Simulation summary

Within PBE, orthorhombic TaMo3As4 [Fmm2] is found to have a unit cell volume of 533.9 Å³ and a number of formula units Z of 4.

Within HSE06, monoclinic InAl3AsSb3 [Pm] is found to have a cell volume V (8 atoms) of 232.0 Å³.

Within SCAN+rVV10, trigonal Ca2MgTe3 [P-3m1] is found to have a unit cell volume of 180.5 Å³ and a number of atoms in the cell of 6.

Within PBE, LaCu2 [P6/mmm] is found to have a unit cell volume of 62.97 Å³ and a number of atoms in the cell of 3.